Calculated properties

We ran r²SCAN+U on CoAs2Te2O10 (P-1, no. 2) and found that its antiferromagnetic-to-paramagnetic transition temperature is 12 K, its T_MF is 22 K, its θ_CW is -21 K, its magnon band width is 3.9 meV, its highest magnon speed is 3.2 km/s and its minimum magnon velocity v_min is 0.51 km/s. When La2FeGaO6 (P21/c, no. 14) is calculated with r²SCAN+U, the antiferromagnetic-to-paramagnetic transition temperature is 18 K, the T_MF is 43 K, the θ_CW is -119 K, the magnon band width is 8.4 meV and the highest magnon speed is 5.0 km/s. When TaV2Sb (Ama2, no. 40) is calculated with DFT-r2SCAN (remark: With all its spins parallel, the crystal lies 0.47 meV per spin above this order in r2SCAN, which is far less than in the model. So its spins don't follow the model, and none of these values can be relied on), the antiferromagnetic-to-paramagnetic transition temperature is 37 K, the T_MF is 88 K, the θ_CW is -10 K, the magnon band width is 180 meV, the highest magnon speed is 65 km/s and the minimum magnon velocity v_min is 20 km/s. We ran DFT-r2SCAN on TiVAt6 (P-31m, no. 162) and found that its antiferromagnetic-to-paramagnetic transition temperature is 49 K, its T_MF is 135 K, its θ_CW is -120 K, its magnon band width is 25 meV, its highest magnon speed is 24 km/s and its minimum magnon velocity v_min is 5.0 km/s. We ran r²SCAN+U on Mg2CrNb2O8 (C2/c) and found that its antiferromagnetic-to-paramagnetic transition temperature is 13 K, its T_MF is 75 K, its θ_CW is -83 K, its magnon band width is 9.2 meV and its highest magnon speed is 2.9 km/s. When RhS2O6F2 (P-1, no. 2) is calculated with r²SCAN+rVV10, the antiferromagnetic-to-paramagnetic transition temperature is 1.7 K, the T_MF is 3.3 K and the θ_CW is -0.63 K. We ran r²SCAN+U on LiVHP2O7 (P-1, no. 2) and found that its antiferromagnetic-to-paramagnetic transition temperature is 7.3 K, its T_MF is 33 K, its θ_CW is -28 K, its magnon band width is 4.2 meV, its highest magnon speed is 1.6 km/s and its minimum magnon velocity v_min is 0.92 km/s. We ran r²SCAN+U on CrP3O9 (P21/c, no. 14) and found that its antiferromagnetic-to-paramagnetic transition temperature is 2.7 K, its T_MF is 5.1 K, its θ_CW is 3.5 K, its magnon band width is 1.7 meV, its highest magnon speed is 0.23 km/s and its minimum magnon velocity v_min is 0.06 km/s.